DFT results

Compound; Symmetry; Case; Method; Remark; Result
Mo10Nb3TiTa2; Amm2; -; PBEsol; -; "density of states within about 0.4 eV of the Fermi energy 0.653 states/eV per atom; G_VRH 97.50 GPa; Young's modulus E in the Hill approximation 257.9 GPa; maximum zone-centre phonon frequency ω_max of the modelled cell 283.6 cm^-1; energy of mixing ΔE_mix (reference states: TaNb2Mo5 and TaTi2Mo5, both in space group I4/mmm) -6.044 meV per atom; Voigt-Reuss-Hill Poisson ratio ν_VRH 0.323"
Yb2O2S; P-3m1; calculated at 300 K; r2SCAN; -; "lattice thermal conductivity along the a axis within a single 100 nm grain 10 W m⁻¹ K⁻¹; κ_L along b in a single 100 nm grain 10 W m⁻¹ K⁻¹; phonon thermal conductivity in the c direction inside one 100 nm grain 4.0 W m⁻¹ K⁻¹"
Pd3TiZr2; Cmmm; -; r2SCAN; -; "unscreened free-electron (Drude) plasma energy 3.91 eV; minimum unscreened ħω_p over polarizations 3.07 eV; first (lowest) plasmon energy 11.69 eV; localized surface plasmon resonance quality factor −ε_1/ε_2 at 633 nm 0.40; solar absorptance at zero transmittance 40 %; fraction of daylight transmitted by a 10-nm-thick film 35 %"
SrFe2F6; C2/m; -; HSE06; -; max abs(m) in Fe atomic spheres 3.42 Bohr magnetons
hexagonal Sm(0001) on top of tetragonal Ta2Se(001); -; -; r²SCAN+rVV10; -; "W_sep 1.66 J m⁻²; shortest interatomic distance across the interface 2.77 Å; ΔΦ (Sm relative to Ta2Se) -0.37 eV"
Au4PdSc; C2/m; (010) face, thickness t = 8.6 Å; HSE06; doubtful: it includes the strain energy of another functional's geometry; surface energy σ 1.2 J m⁻²
Rh2Ge; Fm-3m; -; r2SCAN; -; "unscreened free-electron (Drude) plasma energy 7.43 eV; first (lowest) plasmon energy 17.36 eV; localized surface plasmon resonance quality factor −ε_1/ε_2 at 633 nm 0.74; solar absorptance at zero transmittance 34 %; fraction of daylight transmitted by a 10-nm-thick film 39 %; average interband contribution to Im(ε) in the 800–2500 nm range 15"
TiSiO4; Cmmm; +3% shear deformation between [010] and [001]; PBEsol; -; "lowest Γ-point phonon frequency excluding acoustic modes (imaginary reported as negative) 90.53 cm^-1; average lattice thermal conductivity at room temperature 24.20 W m⁻¹ K⁻¹; isotropic average of the lattice thermal conductivity tensor at room temperature in the absence of isotopic disorder 24.38 W m⁻¹ K⁻¹"
tetragonal Ba2OTe(001) on a monoclinic SrSiO3(11-1) substrate; -; -; r²SCAN+rVV10 with HSE06 band edges; -; "VBO (Ba2OTe − SrSiO3) 3.36 eV; CBO (Ba2OTe − SrSiO3) -0.682 eV"
SrCoF6; C2/m; -; r²SCAN+U; -; cell volume per atom 12 A^3/atom
ordered Ga0.75Al0.25Sb; P-43m; (110) face, terminated by GaAlSb2 over Ga2Sb2, from the bulk band edges; HSE06; -; surface ionization potential (IP) 4.9 eV
Pu3FeTl2O12; C2/m; -; r2SCAN; -; "effective density of states at the valence band edge at room temperature 3.4e+20 cm⁻³; energy separation to the next valence band of the same spin 0.07 eV; depth of the opposite-spin valence-band top below the VBM 0.53 eV"
NH4BePO4; Pna2_1; electron transport; r²SCAN + SOC; -; "maximum PF/τ at room temperature 3.1 ×10¹⁰ W/(m K² s); maximum PF/τ at 600 K 8.4 ×10¹⁰ W/(m K² s); maximum PF/τ at 900 K 16 ×10¹⁰ W/(m K² s)"
CsCl-type RuSi; Pm-3m; electron transport; r²SCAN + SOC; The undoped crystal's own electrons and holes change the coefficient by 10 μV/K or more up to 10²¹ per cm³ at 300 K, up to 10²¹ at 600 K and up to 10²¹ at 900 K, and the second set's often at heavier doping and lower temperature too. Those values hang on the overlap, and on giving electrons and holes the same relaxation time. HSE06 gives these bands no gap; "S at carrier concentration 1e+18 cm⁻³ and T = 300 K -10 uV/K; S at carrier concentration 1e+19 cm⁻³ and T = 300 K -10 uV/K; S at carrier concentration 1e+20 cm⁻³ and T = 300 K -10 uV/K; S at carrier concentration 1e+21 cm⁻³ and T = 300 K -6 uV/K"
Im-3m Mo(100) on Fm-3m HfN(100); -; -; r²SCAN+rVV10; -; "W_sep 5.94 J m⁻²; shortest interatomic distance across the interface 2.18 Å; ΔΦ (Mo relative to HfN) 1.68 eV"
Sr3LaMn4O12; Im-3m; -; r²SCAN+U; -; "average Bader volume per Sr atom 15.0 Å3; average Bader volume per La atom 16.7 Å3; average Bader volume per Mn atom 6.7 Å3; average Bader volume per O atom 11.4 Å3"
NbMg2LaN4; Pmn2_1; calculated at 600 K; r2SCAN; -; "frequency ω at which the normalized cumulative κ_L of 100 nm grains reaches 50% 64 cm^-1; frequency ω at which the normalized cumulative κ_L of 100 nm grains reaches 90% 285 cm^-1"
Ti2Sc2O7; C2/m; (021) face; r2SCAN; -; surface energy σ 1.1 J m⁻²
ordered LaCuGe0.5Sn0.5; P-6m2; (11-20) face, thickness t = 4.4 Å; HSE06; doubtful; surface ionization potential (IP) 3.8 eV
In2Ba3As4; C2/c; calculated at 600 K; r²SCAN+rVV10; -; "κ_L 0.61 W m⁻¹ K⁻¹; κ_lat without phonon-isotope scattering 0.61 W m⁻¹ K⁻¹; polycrystalline lattice thermal conductivity (100 nm grain size) 0.52 W m⁻¹ K⁻¹; phonon thermal diffusivity 0.47 mm²/s; C_V/V 1.28 MJ/(m³ K); heat-capacity-weighted anharmonic linewidth (% of frequency) 5.0"
Ni2SbSe3; R-3m; -; r²SCAN+rVV10; -; "real relative permittivity (n² − k²) at 633 nm -7.3; ε_2 at 633 nm 18"
GaIn6Mg5; Immm; -; r2SCAN; -; "cell parameter a 4.511 Å; b-axis length 8.891 Å; c-axis lattice parameter 13.52 Å"
Rh3Mn2V; Pmmm; -; r2SCAN; -; "average V Bader charge 1.19 e; average Mn Bader charge 0.74 e; average Rh Bader charge -0.89 e"
monolayer WSSe (S side down) in contact with Au(111); -; -; r²SCAN+rVV10; -; "unrelaxed work of separation W_sep 0.609 J m⁻²; out-of-plane spacing between the 2D layer and the electrode 2.85 Å; contact work function 5.25 eV; E_vac(with sheet) − E_vac(without sheet) -1.29 eV"